With DFT (r2SCAN), we obtain for Sc2Fe5ZnB2 (P4/mbm) a net moment of 8.17 μB/formula unit.
Calculations on tetragonal MgZnSi2P4 (I-4) with hybrid DFT (HSE06) yield a net moment of 0.00 μB/formula unit.
With DFT (r2SCAN), we obtain for monoclinic GdSnO (C2/m) a net moment of 0.00 μB/formula unit.
Calculations on monoclinic La5Co2 (C2/c) with DFT (r2SCAN) yield a net moment of 0.00 μB/formula unit.
With DFT (r2SCAN), we obtain for trigonal Sr3ScSn2O9 (P-3m1) a net moment of 0.99 μB/formula unit.
With r2SCAN+rVV10, we obtain for orthorhombic Rb2Ag2ZrS4 (C222) a net moment of 0.00 μB/formula unit.
With DFT (r2SCAN), we obtain for monoclinic Sr3EuN2Cl2 (Cm) a net moment of 7.00 μB/formula unit.
Calculations on trigonal W3VSe8 (P3m1) with PBE+D3(BJ) (remark: another spin order may be lower) yield a net moment of 0.83 μB/formula unit.